Simulation summary

1. Tl2Sm2NpS6 (C2/m): r²SCAN+rVV10 energy of formation -1.7 eV/atom
2. tetragonal La4Si2O7S3 (#141), fluorine-on-oxygen substitution, 32i site, fractional coordinates 0.12, 0.11, 0.04, growth regime where this defect forms most readily: r²SCAN with HSE06 band edges formation energy with Fermi level at valence band top (charge +1) -1.02 eV, formation energy with Fermi level at valence band top (charge -1) 5.01 eV
3. monoclinic LiNbTe3O12 (#3): DFT-r2SCAN volume 13 Å³/atom
4. Lu2SnAt2 (R-3m), 119Sn Mössbauer spectrum: r²SCAN+rVV10 isomer shift against CaSnO3 or SnO2 (Sn) 1.79 mm/s, quadrupole splitting (Sn) -0.03 mm/s, field gradient Vzz (Sn) 0.37 ×10²¹ V/m², field gradient's asymmetry (Sn) 0.00
5. CsRbCl2F2 (I4mm): DFT-r2SCAN nearest neighbours (Cl–Cl) 2.10 Å, nearest neighbours (Cl–F) 2.27 Å, nearest neighbours (Rb–F) 2.71 Å, nearest neighbours (Cs–F) 2.95 Å
6. monoclinic Na2YScSe4 (#10): r²SCAN+D3(BJ) (remark: doubtful) mean electron mass 0.66 m_e
7. ZnAl2SeS3 (P1), (001) surface, ending in half a plane of Al over 2 S, from the bulk band edges: DFT-HSE06 surface ionization energy 7.4 eV
8. orthorhombic Li3CrH2O2 (#65): DFT-r2SCAN mean Bader charge (Li) 0.89 e, mean Bader charge (Cr) 1.63 e, mean Bader charge (O) -1.45 e, mean Bader charge (H) -0.69 e